DFT results

At the r2SCAN level, the (110) surface of MgHf2In3 (Cmmm) (ending in In over In and Hf) shows a work function of 4.31 eV. At the HSE06 level, tetragonal Ca₃Ti₂O₇ (I4/mmm, #139) shows an ε∞ of 4.50, a refractive index of 2.12, a birefringence of 0.005, a R (below Eg) of 0.129 and an electronic polarisability of 18.5 Å³ per formula unit. Measurements on Ca3Ti2O7 (Cmc21) find a refractive index of 2.22 (at 589 nm, greatest principal value). At the r2SCAN level, hexagonal MoN (molybdenum mononitride) (P6₃/mmc, #194) shows a density of 9.14 g/cm^3, a cohesive energy of 5.71 eV atom⁻¹ and a N(EF) of 0.34 per eV per atom. As measured, MoN (hexagonal) has a density of 9.2 g/cm³ (298 K). At the r2SCAN+rVV10 level, the (1-11) surface plane of triclinic CdC₁₂N₂H₁₀Br₂ (P-1, #2) (2 H termination above CdC₁₂N₂H₆Br₂) shows a surface energy per unit area of 0.18 J/m². At the r2SCAN level, Pd8In2Bi (P4/mmm) shows a density of states at the Fermi level of 0.25 per eV per atom. At the r2SCAN shifted to the HSE06 gap with spin–orbit coupling level, trigonal YBiO₂S (P3m1, #156) shows a refractive index perpendicular to the c axis at 589 nm of 2.79 and a refractive index nc at 589 nm of 2.89. According to AM05, rhombohedral CaTiSb₂ (R3m, #160) has a formation energy from the elements of -0.62 eV atom⁻¹. At the r2SCAN+rVV10 level, trigonal CsLaSnBr₆ (P312, #149) shows an electron mass m* in the basal (ab) plane of 25 m_0 and an electron mass parallel to the c-axis of 44 m_0. According to r2SCAN+DMFT at 600 K with a fixed double counting, HfNbFe3Rh (P63mc) has a magnetic-ion character at the poorer band edge in DMFT, set to 0 if gapless or if a wide band determines the gap of 0.00 %. According to r2SCAN, KIO4 (I41/a) has a formation energy from the elements of -0.76 eV atom⁻¹. Experiment gives it a formation enthalpy of -467.2 kJ/mol (298 K). At the r2SCAN level, Sr2Cu4GeAs3 (P-4m2) shows a color coordinate L* of 64, a colour parameter a* of 9, a b* coordinate in CIELAB colour space of -3 and a chroma in the CIE L*a*b* colour space of 9. According to r2SCAN, Bi3Mg2Nb3O14 (R-3m) has a K/G of 1.93, a speed of longitudinal sound waves of 6.23 km/s, a transverse sound velocity of 3.45 km/s, a mean sound velocity vm of 3.84 km/s, a Debye temperature TD of 489 K and a glass limit of κ_lat of 1.3 W/m-K. At the r2SCAN+rVV10 with HSE06 band edges level, interstitial N in hexagonal antiperovskite Ba₃SbN (P6₃/mmc, #194) shows a transition level ε(2+/1+) measured down from the CBM of 1.22 eV, a transition level ε(1+/0) measured from the VBM of 0.55 eV, a donor ionization energy (1+/0) of 0.89 eV, an acceptor ionization energy (0/1−) of 0.83 eV and a transition level ε(0/1−) measured down from the CBM of 0.61 eV. At the r2SCAN level, orthorhombic Ca₅Ga₂ (Ibam, #72) shows a formation energy from the elements of -0.34 eV atom⁻¹. At the r2SCAN with HSE06 band edges level, an O vacancy in monoclinic LuNbO₄ (lutetium niobate) (P2/c, #13) (on the 4g position, fractional coordinates 0.26, 0.44, 0.98) (remark: further charges may be stable) shows an unpaired electron number in the q = +2 state of 0.00, an unpaired electron number in the q = +1 state of 1 and an unpaired electron number in the q = 0 state of 0.00. At the r2SCAN+rVV10 with HSE06 band edges level, ML α-In₂Se₃ (octahedral In down) contacted by NbN(100) (remark: the sheet didn't stay whole; this method failed a lab check: a barrier's change between two contacts, against spectra) shows an n-SBH of -0.443 eV and a p-SBH of 1.98 eV.